Calculated properties

Q: What does DD-RSH-CAM give for a vacancy on the Hg sublattice in tetragonal ordered Mg0.5Hg0.25Cd0.25Se in I-42m (remark: further charges may be stable)?
A: The transition level above valence band (+4/+2) is 0.14 eV, the transition level below conduction band (+4/+2) is 2.44 eV, the transition level above valence band (+2/0) is 1.06 eV, the transition level below conduction band (+2/0) is 1.52 eV, the transition level above valence band (0/-2) is 1.27 eV and the transition level below conduction band (0/-2) is 1.31 eV.

Task: estimate the hybrid DFT (HSE06) result for monoclinic V2OF5 in C2.
Answer: calculated band gap 2.76 eV

Q: What does HSE06 + spin-orbit coupling give for holes in KH in Fm-3m?
A: The highest power factor over relaxation time (300 K) is 59 ×10¹⁰ W/(m K² s), the highest power factor over relaxation time (600 K) is 91 ×10¹⁰ W/(m K² s) and the highest power factor over relaxation time (900 K) is 98 ×10¹⁰ W/(m K² s).

Q: What does hybrid DFT (HSE06) give for triclinic V2O2F3 in P-1?
A: The calculated least direct gap is 2.16 eV.

Q: What does DFT-PBEsol give for FeCoPd2As2 in P-4m2?
A: The elastic constant C13 is 154.0 GPa, the elastic constant C33 is 311.3 GPa, the elastic constant C44 is 28.35 GPa, the largest spin moment on one atom is 0.153 μB, the Poisson's ratio (Hill average) is 0.390 and the longitudinal speed of sound in a polycrystal is 5.003 km/s.

Q: What does DFT (r2SCAN) give for a (111) slab of cubic FeCo in Fd-3m (outermost layer Fe, subsurface Co)?
A: The work function is 4.05 eV.

Task: estimate the DFT (r2SCAN) result for cubic Ag3(SeO4)F in P-43m.
Answer: mean longitudinal polar phonon 34 meV

Q: What does DFT (r2SCAN) give for Ba6SrZr(BO3)6 in R-3?
A: The strongest Raman line is 193 cm-1, the strongest Raman line percent of area is 13, the strongest Raman line efficiency is 23 ×10⁻⁹ per cm per sr, the total Raman efficiency is 170 ×10⁻⁹ per cm per sr and the mean electronic permittivity is 3.16.

Task: estimate the r2SCAN+U result for orthorhombic Bi2Fe4O9 in Pbam.
Answer: field gradient Vzz (Bi) -55.2 ×10²¹ V/m², field gradient's asymmetry (Bi) 0.04, quadrupole coupling size (Bi) 563 MHz and highest NQR line (Bi) 93.8 MHz

Task: estimate the hybrid DFT (HSE06) result for monoclinic HfTeO5 in C2/c.
Answer: calculated least direct gap 4.21 eV, density 7.37 g/cm³ and energy above competing phases -38 meV/atom

Q: What does DFT-PBEsol give for orthorhombic Mn2ZrCSi in Cmcm (ISPIN = 1)?
A: The volume is 12.1 Å³/atom.

Task: estimate the DFT (r2SCAN) result for non-crystalline Zn-W-In-Si-O (cation ratio Zn:W:In:Si = 60:20:11:9) (remark: a learned potential made the glass).
Answer: static dielectric constant 11.5

Task: estimate the r2SCAN+rVV10 result for Ba2TiSe5 in P21/c.
Answer: energy above hull 0.0 meV/atom, cohesive energy 4.62 eV/atom and density 5.19 g/cm³

Q: What does PET-OMat-S (machine-learned potential) give for trigonal TaCrSiC3 in P3m1 (lattice fixed to that of TaMoSiC3) (remark: without LO-TO splitting)?
A: The top optical phonon is 699 cm-1.

Q: What does r2SCAN+rVV10 shifted to the HSE06 gap give for orthorhombic Cd3TeSe2 in Fdd2?
A: The calculated onset above band gap is 0.05 eV, the onset of direct absorption at 10 per μm is 2.86 eV, the direct absorption at 589 nm is 5.5 per μm and the efficiency of an ideal solar cell 0.5 μm thick by direct absorption is 30.5 %.

Q: What does PBEsol+DMFT at 600 K with a fixed double counting give for τ-MnAl?
A: The magnetic ions' share of the states at the poorer edge of the gap by DMFT, taken as 0 if there is no gap or a wide band sets it is 0.00 %.

Q: What does DFT (r2SCAN) give for monoclinic HfGa2Al6 in C2/m?
A: The interband ε2 (0.5 eV) is 109, the interband ε2 (0.75 eV) is 83, the interband ε2 (1 eV) is 73, the interband ε2 (1.25 eV) is 63, the interband ε2 (1.5 eV) is 56 and the interband ε2 (2 eV) is 48.

Q: What does DFT (r2SCAN) give for rhombohedral Y2Ag5Zn12 in R-3m?
A: The resistivity times mean free path along worst axis is 17.5 ×10⁻¹⁶ Ω m².

Task: estimate the r2SCAN+U result for trigonal Ti2V4O9 in P-3c1.
Answer: calculated least direct gap 0.99 eV

Q: What does DFT (r2SCAN) give for Ti2Co3 in I4/mmm?
A: The resistivity times mean free path along worst axis is 15.1 ×10⁻¹⁶ Ω m² and the spin polarisation of current is 28 %.

Task: estimate the r2SCAN+rVV10 result for La3ZnN in Pm-3m.
Answer: colour CIELAB (L*) 82, colour CIELAB (a*) -2, colour CIELAB (b*) 5 and colour CIELAB (C*) 6

Task: estimate the vdW-DF-cx result for tetragonal RuPt in P4/mmm (remark: without LO-TO splitting).
Answer: top optical phonon 213 cm-1

In the lab, Al2O3 (phase not stated) shows a mean surface energy of 0.905 J/m² (face).
Q: What does DFT (r2SCAN) give for a (001) slab of Rh2O3(II)-type Al2O3?
A: The surface energy is 1.96 J/m2.

Task: estimate the hybrid DFT (HSE06) result for orthorhombic TaVNi6 in Cmmm.
Answer: lowest optical phonon at the zone centre (negative if imaginary) 116.5 cm⁻¹

Q: What does r2SCAN+rVV10 give for rhombohedral KNa2ScBr6 in R3?
A: The mean electron mass is 23.00 m_e.

Q: What does r2SCAN+rVV10 give for Cs2NaAlSb2 in Ibam?
A: The energy above hull is 0.0 meV/atom, the cohesive energy is 2.65 eV/atom, the density is 4.25 g/cm³ and the formation energy with spin-orbit coupling is -0.646 eV/atom.

Q: What does r2SCAN shifted to the HSE06 gap give for orthorhombic LaRhS3 in Pnma?
A: The refractive index at long wavelengths is 3.46, the electronic permittivity is 12.0, the refractive index at 589 nm is 4.20, the birefringence at long wavelengths is 0.483, the birefringence at 589 nm is 0.779 and the onset of direct absorption at 1 per μm is 1.62 eV.

Task: estimate the r2SCAN + spin-orbit coupling result for monoclinic LiBa4Mo2N7 in P2/c.
Answer: valence spin splitting 0.00 meV, valence spin splitting coefficient α 0.00 eV Å, conduction spin splitting 0.00 meV and conduction spin splitting coefficient α 0.00 eV Å

Task: estimate the DFT (r2SCAN) result for triclinic NiMo3S4 in P-1.
Answer: mean Bader charge (Ni) 0.60 e, mean Bader charge (Mo) 0.99 e and mean Bader charge (S) -0.89 e

Task: estimate the DFT (r2SCAN) result for K8ThMo6O24 in P-1.
Answer: field gradient Vzz (Th) 36.5 ×10²¹ V/m², field gradient's asymmetry (Th) 0.76, quadrupole coupling size (Th) 2744 MHz and highest NQR line (Th) 755 MHz

Q: What does Boltzmann equation in r2SCAN give for Cu2AlSe3 in Cc?
A: The mean width of the phonons, as a share of their frequency, at 300 K by the Boltzmann equation in r2SCAN is 1.39 %.

Q: What does r2SCAN+rVV10 give for monoclinic Ge2SbSe3 in P21/m?
A: The volume is 25.9 Å³/atom.